DFT results

Compound & Symmetry & System & Functional & Remark & Result \\
\hline
LiAgCuBr$_4$ & Imma, orthorhombic & - & r2SCAN+rVV10 shifted to the HSE06 gap & - & real part of the refractive index for E ∥ a at 589 nm 1.61; refractive index along the b axis at 589 nm 2.39; RI at 589 nm (along c) 1.18 \\
C$_8$H$_{20}$Cu$_2$I$_2$N$_4$S$_4$ & P$\bar{1}$, triclinic & 2 GPa & HSE06+D3(BJ) & doubtful & hole effective mass m$_h$* harmonically averaged over directions 4.397 mₑ \\
AgFe$_2$SbTe$_4$ & Aem2, orthorhombic & - & hybrid DFT (HSE06) & not the ground state & magnetization M 1.00 μ_B/atom \\
Cr$_2$VO$_5$ & I4$_1$/amd, tetragonal & - & r2SCAN+U & - & 298 K rms displacement ⟨u_c²⟩^(1/2) of chromium atoms 0.069 Å; u$_{rms}$,⊥c(Cr, 298 K) 0.059 Å; 298 K rms displacement ⟨u_c²⟩^(1/2) of vanadium atoms 0.060 Å; u$_{rms}$,⊥c(V, 298 K) 0.057 Å; 298 K rms displacement ⟨u_c²⟩^(1/2) of oxygen atoms 0.094 Å; u$_{rms}$,⊥c(O, 298 K) 0.076 Å \\